DFT results

With HSE06+D3, we obtain for HgSnSe [Cmme] a total magnetic moment per formula unit of 0.00 μB.

Calculations on O4 Sr1 Y2 [No. 62] with DFT (r2SCAN) yield a total magnetic moment of 0.00 μB/formula unit.

Calculations on rock-salt GaTe [No. 225] with r²SCAN+rVV10 yield a total spin moment of 0.00 μB per formula unit.

With DFT (r2SCAN), we obtain for Au1 Bi1 Ca2 [No. 11] a total magnetization of 0.00 μB per formula unit.

With r²SCANh, we obtain for H2 Na2 Pd1 [No. 139] a magnetic moment per formula unit of 0.00 μB.

With hybrid DFT (HSE06), we obtain for Ba4Sr3O2(O2)5 [I4/mmm] a magnetic moment of 0.00 μB per formula unit.

Calculations on Cu3 Ga2 Sc1 [No. 191] with DFT (r2SCAN) (remark: the magnetic order is undecided) yield a total spin moment of 0.05 μB/formula unit.

With DFT (r2SCAN), we obtain for Gd1 Ge3 Ni1 [No. 65] a magnetic moment per formula unit of 0.00 μB.

Calculations on BaFe2(PO4)2 [R-3] with r²SCAN+U yield a total magnetic moment per formula unit of 0.00 μB.

Calculations on Cd5SeS4 [Cmc21] with r²SCAN+rVV10 yield a magnetic moment per formula unit of 0.00 μB.

With DFT (r2SCAN), we obtain for K1 Mg1 O4 V1 [No. 82] a net moment of 0.00 μB/formula unit.

With hybrid DFT (HSE06), we obtain for Co1 Ni1 Pd1 [No. 44] (remark: another spin order may be lower) a total magnetic moment per formula unit of 3.33 μB.